r2SCAN gives Cu2Nb in P6/mmm a closest Cu–Cu contact distance of 2.46 Å and a closest Nb–Nb contact distance of 2.58 Å.
r2SCAN predicts that CuGe4Ni2 in R-3m has a Ni–Ge nearest-neighbor distance of 2.37 Å and a Ni–Cu nearest-neighbor distance of 2.42 Å.
r2SCAN predicts that BaRhSnGe2 in I4mm has a Rh–Ge nearest-neighbor distance of 2.51 Å, a Rh–Sn nearest-neighbor distance of 2.66 Å and a Ba–Sn nearest-neighbor distance of 3.46 Å.
r2SCAN+U predicts that Ba2FeO6Zn in Fm-3m has a Fe–O nearest-neighbor distance of 1.88 Å, a Zn–O nearest-neighbor distance of 2.10 Å and a Ba–O nearest-neighbor distance of 2.82 Å.